DFT results

KNbO3 in Pm-3m (at 4 GPa) was studied in DFT-PBEsol (remark: doubtful), where its mh* (harmonic average over directions) equals 1.423 m₀.
Within DFT-PBEsol, MgCd2Te3 in Cc is found to have a mh* (harmonic average over directions) of 0.240 m₀.